Calculated properties

When electrons in Ba2WS5 in I4mm is calculated with r2SCAN+SOC (remark: The undoped crystal's own electrons and holes change the coefficient by 10 μV/K or more up to 10¹⁸ per cm³ at 600 K and up to 10¹⁹ at 900 K, and the second set's often at heavier doping and lower temperature too. Those values hang on the gap, and on giving electrons and holes the same relaxation time. r2SCAN usually makes a gap too narrow. HSE06 gives these bands a gap of 1.20 eV), the Seebeck coefficient (1e+18 cm⁻³ doping, 300 K) is -499 μV K⁻¹, the Seebeck coefficient (1e+19 cm⁻³ doping, 300 K) is -303 μV K⁻¹, the Seebeck coefficient (1e+20 cm⁻³ doping, 300 K) is -128 μV K⁻¹ and the Seebeck coefficient (1e+21 cm⁻³ doping, 300 K) is -37 μV K⁻¹. When CB electrons in C14 Al$_{2}$Hf is calculated with HSE06+SOC, the Seebeck coefficient (1e+18 cm⁻³ doping, 300 K) is -9 μV K⁻¹, the Seebeck coefficient (1e+19 cm⁻³ doping, 300 K) is -10 μV K⁻¹ and the Seebeck coefficient (1e+21 cm⁻³ doping, 300 K) is -24 μV K⁻¹. We ran HSE06+SOC on p-type carriers in NaKO in P4/nmm, No. 129 and found that its Seebeck coefficient (1e+18 cm⁻³ doping, 300 K) is 718 μV K⁻¹, its Seebeck coefficient (1e+19 cm⁻³ doping, 300 K) is 521 μV K⁻¹, its Seebeck coefficient (1e+20 cm⁻³ doping, 300 K) is 326 μV K⁻¹ and its Seebeck coefficient (1e+21 cm⁻³ doping, 300 K) is 151 μV K⁻¹. We ran r2SCAN+SOC on CB electrons in PbGeP$_{2}$O$_{8}$ in C2/c, No. 15 and found that its Seebeck coefficient (1e+18 cm⁻³ doping, 300 K) is -478 μV K⁻¹, its Seebeck coefficient (1e+19 cm⁻³ doping, 300 K) is -283 μV K⁻¹, its Seebeck coefficient (1e+20 cm⁻³ doping, 300 K) is -113 μV K⁻¹ and its Seebeck coefficient (1e+21 cm⁻³ doping, 300 K) is -21 μV K⁻¹. We ran HSE06+SOC on CB electrons in CuSrTeF in P4/nmm, No. 129 and found that its Seebeck coefficient (1e+18 cm⁻³ doping, 300 K) is -379 μV K⁻¹, its Seebeck coefficient (1e+19 cm⁻³ doping, 300 K) is -192 μV K⁻¹, its Seebeck coefficient (1e+20 cm⁻³ doping, 300 K) is -70 μV K⁻¹ and its Seebeck coefficient (1e+21 cm⁻³ doping, 300 K) is -41 μV K⁻¹. When CB electrons in AlWB MAB phase is calculated with HSE06+SOC, the Seebeck coefficient (1e+18 cm⁻³ doping, 300 K) is -16 μV K⁻¹, the Seebeck coefficient (1e+19 cm⁻³ doping, 300 K) is -16 μV K⁻¹, the Seebeck coefficient (1e+20 cm⁻³ doping, 300 K) is -16 μV K⁻¹ and the Seebeck coefficient (1e+21 cm⁻³ doping, 300 K) is -16 μV K⁻¹. When CB electrons in Sb$_{2}$Te$_{5}$ in C2/m, No. 12 is calculated with HSE06+SOC, the Seebeck coefficient (1e+18 cm⁻³ doping, 300 K) is -364 μV K⁻¹, the Seebeck coefficient (1e+19 cm⁻³ doping, 300 K) is -180 μV K⁻¹ and the Seebeck coefficient (1e+20 cm⁻³ doping, 300 K) is -56 μV K⁻¹. We ran r2SCAN+SOC on CB electrons in bismuthinite (Bi$_{2}$S$_{3}$) (remark: The undoped crystal's own electrons and holes change the coefficient by 10 μV/K or more up to 10¹⁸ per cm³ at 900 K, and the second set's often at heavier doping and lower temperature too. Those values hang on the gap, and on giving electrons and holes the same relaxation time. r2SCAN usually makes a gap too narrow) and found that its Seebeck coefficient (1e+18 cm⁻³ doping, 300 K) is -488 μV K⁻¹, its Seebeck coefficient (1e+19 cm⁻³ doping, 300 K) is -291 μV K⁻¹, its Seebeck coefficient (1e+20 cm⁻³ doping, 300 K) is -110 μV K⁻¹ and its Seebeck coefficient (1e+21 cm⁻³ doping, 300 K) is -24 μV K⁻¹. When p-type carriers in SnLa$_{3}$O$_{6}$ in Cmc2$_{1}$, No. 36 is calculated with r2SCAN+SOC (remark: The undoped crystal's own electrons and holes change the coefficient by 10 μV/K or more up to 10²⁰ per cm³ at 300 K, up to 10²⁰ at 600 K and up to 10²¹ at 900 K, and the second set's often at heavier doping and lower temperature too. Those values, of which some even have their sign reversed, hang on the overlap, and on giving electrons and holes the same relaxation time. r2SCAN can close a real gap. HSE06 gives these bands no gap), the Seebeck coefficient (1e+18 cm⁻³ doping, 300 K) is 0 μV K⁻¹, the Seebeck coefficient (1e+19 cm⁻³ doping, 300 K) is 2 μV K⁻¹, the Seebeck coefficient (1e+20 cm⁻³ doping, 300 K) is 14 μV K⁻¹ and the Seebeck coefficient (1e+21 cm⁻³ doping, 300 K) is -1 μV K⁻¹. When p-type carriers in vacancy-ordered double perovskite TiRb$_{2}$Br$_{6}$ is calculated with HSE06+SOC, the Seebeck coefficient (1e+18 cm⁻³ doping, 300 K) is 614 μV K⁻¹, the Seebeck coefficient (1e+19 cm⁻³ doping, 300 K) is 417 μV K⁻¹, the Seebeck coefficient (1e+20 cm⁻³ doping, 300 K) is 234 μV K⁻¹ and the Seebeck coefficient (1e+21 cm⁻³ doping, 300 K) is 103 μV K⁻¹. We ran r2SCAN+SOC on p-type carriers in Pt$_{2}$BaS$_{3}$ in P4$_{1}$2$_{1}$2, No. 92 (remark: The undoped crystal's own electrons and holes change the coefficient by 10 μV/K or more up to 10¹⁸ per cm³ at 900 K, and the second set's often at heavier doping and lower temperature too. Those values hang on the gap, and on giving electrons and holes the same relaxation time. r2SCAN usually makes a gap too narrow) and found that its Seebeck coefficient (1e+18 cm⁻³ doping, 300 K) is 520 μV K⁻¹, its Seebeck coefficient (1e+19 cm⁻³ doping, 300 K) is 325 μV K⁻¹, its Seebeck coefficient (1e+20 cm⁻³ doping, 300 K) is 151 μV K⁻¹ and its Seebeck coefficient (1e+21 cm⁻³ doping, 300 K) is 79 μV K⁻¹. We ran HSE06+SOC on p-type carriers in PdY$_{6}$Br$_{10}$ in P$\bar{1}$, No. 2 and found that its Seebeck coefficient (1e+18 cm⁻³ doping, 300 K) is 550 μV K⁻¹, its Seebeck coefficient (1e+19 cm⁻³ doping, 300 K) is 354 μV K⁻¹, its Seebeck coefficient (1e+20 cm⁻³ doping, 300 K) is 174 μV K⁻¹ and its Seebeck coefficient (1e+21 cm⁻³ doping, 300 K) is 38 μV K⁻¹. When electrons in SiP2O7 in P21/c is calculated with r2SCAN+SOC, the Seebeck coefficient (1e+18 cm⁻³ doping, 300 K) is -405 μV K⁻¹, the Seebeck coefficient (1e+19 cm⁻³ doping, 300 K) is -214 μV K⁻¹ and the Seebeck coefficient (1e+20 cm⁻³ doping, 300 K) is -69 μV K⁻¹. When CB electrons in Mg$_{2}$P$_{2}$Se$_{6}$ in R$\bar{3}$, No. 148 is calculated with HSE06+SOC, the Seebeck coefficient (1e+18 cm⁻³ doping, 300 K) is -589 μV K⁻¹, the Seebeck coefficient (1e+19 cm⁻³ doping, 300 K) is -391 μV K⁻¹, the Seebeck coefficient (1e+20 cm⁻³ doping, 300 K) is -194 μV K⁻¹ and the Seebeck coefficient (1e+21 cm⁻³ doping, 300 K) is -49 μV K⁻¹. We ran r2SCAN+SOC on p-type carriers in C$_{4}$H$_{10}$CuIN$_{2}$ in C2/m, No. 12 and found that its Seebeck coefficient (1e+18 cm⁻³ doping, 300 K) is 679 μV K⁻¹, its Seebeck coefficient (1e+19 cm⁻³ doping, 300 K) is 481 μV K⁻¹, its Seebeck coefficient (1e+20 cm⁻³ doping, 300 K) is 283 μV K⁻¹ and its Seebeck coefficient (1e+21 cm⁻³ doping, 300 K) is 88 μV K⁻¹. When p-type carriers in ordered WSe$_{0.5}$S$_{1.5}$ in Pm, No. 6 is calculated with r2SCAN+SOC (remark: The undoped crystal's own electrons and holes change the coefficient by 10 μV/K or more up to 10¹⁸ per cm³ at 900 K, and the second set's often at heavier doping and lower temperature too. Those values hang on the gap, and on giving electrons and holes the same relaxation time. r2SCAN usually makes a gap too narrow. HSE06 gives these bands a gap of 1.39 eV), the Seebeck coefficient (1e+18 cm⁻³ doping, 300 K) is 449 μV K⁻¹, the Seebeck coefficient (1e+19 cm⁻³ doping, 300 K) is 255 μV K⁻¹, the Seebeck coefficient (1e+20 cm⁻³ doping, 300 K) is 93 μV K⁻¹ and the Seebeck coefficient (1e+21 cm⁻³ doping, 300 K) is 38 μV K⁻¹.